First-principles data

Zn$_3$PtO$_5$ in #12 | r2SCAN | cell volume V 1551 Å³ | number of atoms in the cell 144